DFT results

Compound & Symmetry & System & Theory & Remark & Result \\
\hline
PdHBr4 & C2/c & - & r2SCAN+rVV10 & - & average Bader charge of Pd 0.67 e; average Bader charge of H 0.28 e; average Bader charge of Br -0.24 e \\
MgCd2S3 & P-3m1 & -1% biaxial strain in the (0001) plane & PET-OMAD-S (machine-learned potential) & - & directionally averaged lattice thermal conductivity κL at room temperature 2.064 W/m·K; in-plane (⊥ c) lattice thermal conductivity at room temperature 2.132 W/m·K; c-axis κ_lat at room temperature 1.927 W/m·K; directionally averaged lattice thermal conductivity at room temperature without isotope scattering 2.072 W/m·K \\
YCuGe & P-6m2 & - & rVV10 & - & electronic DOS in a window of about ±0.2 eV centered on the Fermi energy 0.584 states/eV per atom; ⟨vF⟩ 4.858 10⁵ m/s \\
LaPdCuAl & R3m & - & r²SCAN & - & real part of the relative permittivity at 633 nm -6.2; imaginary permittivity ε″ at 633 nm 10 \\
Sr3Sc2Ge3O12 & Ia-3d & - & an independent-particle absorption spectrum (r2SCAN, shifted to HSE06's gap) & - & calculated absorption onset relative to the band gap 0.18 eV; Δn(589 nm) 0.000; optical constant n at 589 nm 1.84 \\
chalcopyrite copper aluminium ditelluride & - & n-type carriers & r2SCAN+SOC & - & maximum power factor per unit relaxation time (PF/τ) for Seebeck magnitudes ≥ 100 μV/K at room temperature 28 ×10¹⁰ W/(m K² s) \\
KNa3Au2Bi2 & Pm & - & r2SCAN+rVV10 shifted to the HSE06 gap & - & calculated absorption onset relative to the band gap 0.32 eV; direct absorption onset at α = 10 μm⁻¹ 1.23 eV; α at 589 nm (direct transitions only) 52 per μm; limiting efficiency of a 0.5-micrometre-thick solar cell based on the direct absorption spectrum 18.8 % \\
(NH4)2Cd3(SO4)3(OH)2·2H2O & Cmc21 & - & r2SCAN+SOC & - & SOC-induced valence-band spin splitting 0.00 meV; magnitude of the conduction-band spin splitting 0.00 meV \\
Y2OS2 & P21/c & (001) face, 10.1-Å-thick slab & PBEsol & - & surface ionisation energy 6.01 eV \\
scandium(III) bromide & R-3 & - & r2SCAN and r2SCAN+rVV10 & - & static k value 7.3 \\
Tl3CaMn2Cl9 & P-3m1 & - & r2SCAN+U+rVV10 & - & energy separation to the next valence band of the same spin 0.00 eV \\
SiO2(001) (P41212)/ZrO2(100) (P42/nmc) interface, lattice match 3 & - & - & r2SCAN+rVV10 & - & interface separation energy 2.51 J m⁻²; shortest film–substrate distance 1.64 angstrom; potential step due to the interface dipole 3.22 eV \\
Mg2AlVO6 & R3 & - & r²SCAN & - & stiffness coefficient c11 340 GPa; stiffness coefficient c12 127 GPa; stiffness coefficient c13 77.4 GPa; stiffness coefficient c33 285 GPa; stiffness coefficient c44 68.9 GPa; stiffness coefficient c14 36.0 GPa \\
quartz-type germanium(IV) oxide & - & Ge vacancy & PBE0 & v_Ge can rearrange into a lower defect & metastable (0/-) defect level above the top of the valence band 4.10 eV; metastable (-/2-) defect level above the top of the valence band 3.73 eV; metastable (2-/3-) defect level above the top of the valence band 5.38 eV \\
Ti2FePt & P4/mmm & - & PBEsol+DMFT & - & largest long-lived d-shell local moment in the paramagnetic state 0.191 μ_B; largest instantaneous d-electron local moment 1.692 μ_B; effective mass enhancement 1.218 \\
FeSi-type PtAl & - & n-type carriers & r2SCAN+SOC & The undoped crystal's own electrons and holes change the coefficient by 10 μV/K or more up to 10²¹ per cm³ at 300 K, up to 10²¹ at 600 K and up to 10²¹ at 900 K, and the second set's often at heavier doping and lower temperature too. Those values, of which some even have their sign reversed, hang on the overlap, and on giving electrons and holes the same relaxation time. HSE06 gives these bands no gap & absolute Seebeck coefficient S(T = 300 K) at doping level N = 1e+18 cm⁻³ 20 μV/K; absolute Seebeck coefficient S(T = 300 K) at doping level N = 1e+19 cm⁻³ 20 μV/K; absolute Seebeck coefficient S(T = 300 K) at doping level N = 1e+20 cm⁻³ 19 μV/K; absolute Seebeck coefficient S(T = 300 K) at doping level N = 1e+21 cm⁻³ 2 μV/K \\